| Compound | Symmetry | Method | Result |
|---|---|---|---|
| HgTiI3 | P-6c2 | r²SCAN+U+rVV10 | volume of the conventional unit cell (Z = 2) 419.9 Å³; volume per atom 41.99 Å³ |
| LaAg4In | F-43m | DFT-PBEsol | volume of the conventional unit cell (24 atoms) 489.1 Å³ |
| Ca$_{2}$Hg$_{2}$FeO$_{5}$ | R$\bar{3}$m | r²SCAN+U | volume of the conventional unit cell (hexagonal axes) 958.8 Å³; number of formula units Z 6 |
| K$_{2}$ZnSiS$_{4}$ | C2/c | DFT-HSE06 | volume of the conventional unit cell (32 atoms) 859.8 Å³ |
| sillenite-type Bi$_{12}$TiO$_{20}$ | - | DFT-r2SCAN | volume of the conventional unit cell 1067 Å³; number of formula units Z 2 |
| Hf$_{3}$CN$_{2}$ | P$\bar{3}$m1 | MACE-MPA-0 (machine-learned potential) | volume of the conventional unit cell (12 atoms) 142.4 Å³; volume per atom 11.87 Å³ |
| Sc$_{2}$GaC | R3m | DFT-HSE06 | volume of the conventional unit cell (hexagonal axes, Z = 3) 206.8 Å³ |
| InGaZnO4 | R3m | PBE+D3(BJ) | volume of the conventional unit cell (hexagonal axes, Z = 3) 253.6 Å³ |